Computed values

1. ScRu2 (P63/mmc): r2SCAN+rVV10 theoretical Eg 0.00 eV [expt.: band gap = 0 eV (C14, a metal, no gap)]
2. W3Se5S, sheet, +1% biaxial strain in its plane: HSE06@PBE theoretical Eg 2.13 eV
3. Li4TiS4 (No. 42), NSP calculation: r2SCAN+rVV10 theoretical Eg 2.55 eV
4. NaLaScNbO6 (No. 12): HSE theoretical Eg 4.67 eV
5. LiGaH4 (I-4): r²SCAN theoretical Eg 5.34 eV
6. zinc-blende GaAs (F-43m), -2.4% uniaxial strain along [110]: GGA-PBEsol theoretical Eg 0.30 eV [expt.: unstrained GaAs (cubic, F-43m): band gap = 1.42 eV (direct)]
7. CoPtAgAl3 (No. 99), constrained to the CoPtNiAl3 lattice: GGA-PBEsol theoretical Eg 0.00 eV
8. NiAsP7 (C2/m): HSE theoretical Eg 0.64 eV
9. Sc4PtBi2 (I4/mcm): r²SCAN theoretical Eg 0.24 eV
10. TlBr2 (I-42m): HSE theoretical Eg 2.46 eV
11. TaNbC2 (No. 187): PBEsol+SOC theoretical Eg 0.00 eV
12. LiZnSb (F-43m): HSE theoretical Eg 1.17 eV